Formula  Symmetry  experiment  Functional  Remark  Result
Cr4N  Cmmm  -  r2SCAN meta-GGA  -  density of states within about 0.2 eV of the Fermi level 1.075 states/eV per atom
intermetallic RbKSr2Bi2  P4mm  -  r²SCAN+rVV10 shifted to the HSE06 gap  -  refractive index at long wavelengths 2.60; electronic permittivity 6.74; refractive index at 589 nm 3.26; birefringence at long wavelengths 0.052; birefringence at 589 nm 0.063; onset of direct absorption at 1 per μm 1.55 eV
intermetallic MoIr2CuAl4  P4mm  -  r2SCAN meta-GGA  -  density of states within about 0.2 eV of the Fermi level 0.365 states/eV per atom; spin polarisation near the Fermi level 30.18 %; largest spin moment on one atom 0.762 μB
C14H16B2FeO4  C2/m  -  r²SCAN+rVV10  -  formation energy -0.3 eV/atom
Tl4Dy3ErS8 (thallium dysprosium erbium sulfide)  R-3m  -  r²SCAN+rVV10 shifted to the HSE06 gap  4f levels left out  calculated onset above band gap 1.28 eV; onset of direct absorption at 10 per μm 3.72 eV; direct absorption at 589 nm 0.00 per μm; efficiency of an ideal solar cell 0.5 μm thick by direct absorption 1.4 %
Ba3MgSb2O9  P63/mmc  static permittivity = 21.5 (ceramic, at 5.1 GHz)  B3LYP  -  static dielectric constant 21
CrMnRhGe (chromium manganese rhodium germanide)  F-43m  -  r²SCAN + SOC  -  orbital moments (spins along a, Cr) -0.006 μB; orbital moments (spins along a, Mn) 0.012 μB; orbital moments (spins along a, Rh) 0.018 μB
amorphous Zn79Sn21 oxide  -  -  r²SCAN+rVV10  a learned potential made the glass  harmonic heat capacity (500 K) 0.524 J/(g K); harmonic heat capacity (600 K) 0.538 J/(g K)
intermetallic Y6Mg5Al  Cmmm  -  r2SCAN meta-GGA  -  permittivity at 633 nm (ε1) -1.8; permittivity at 633 nm (ε2) 19
MgIrZn  Imma  -  PET-OMat-S (machine-learned potential)  -  volume 16 Å³/atom
Li4OCl2  I4/mmm  -  G0W0 with the Bethe-Salpeter equation (from r²SCAN)  estimated for the indirect exciton, with the direct one at 7.70 eV  calculated optical gap by G0W0 and the Bethe-Salpeter equation 7.25 eV
Li2B4O7 (LTB)  I4_1cd  -  r2SCAN meta-GGA  -  electron Frohlich coupling 2.58; electron polaron binding 235 meV; electron polaron mass 1.1 m_e; hole Frohlich coupling 8.47; mean longitudinal polar phonon 88 meV